Task: estimate the PET-OMat-S (machine-learned potential) result for neutral Se_{Na} (site 1 of 4) in Na4MgSi2Se6 (space group C2) (26-site supercell, all Δμ = 0 relative to the elemental phases).
Answer: formation enthalpy 3.37 eV

Q: What does HSE06 hybrid DFT give for MgV4O10 (space group Amm2)?
A: The calculated direct band gap is 1.91 eV.

Task: estimate the r2SCAN+rVV10 result for C16H13BrFN3O2S (space group P-1).
Answer: electron effective mass m_e* at 8° to [101] 2.1 mₑ, m_e* at 22° from a 8.8 mₑ and electron effective mass m* along a direction tilted 2° from the reciprocal axis b* 41 mₑ

Q: What does r2SCAN+U+rVV10 shifted to the HSE06 gap give for K2LiVBr6 (space group C2/m)?
A: The lowest photon energy with direct absorption coefficient α_dir ≥ 1 μm⁻¹ is 2.82 eV, the calculated absorption onset relative to the band gap is 0.07 eV, the lowest photon energy with direct absorption coefficient α_dir ≥ 10 μm⁻¹ is 3.28 eV, the direct absorption coefficient at 589 nm is 0.00 per μm and the maximum theoretical PV efficiency for a 0.5-micrometer-thick absorber (direct absorption only) is 6.2 %.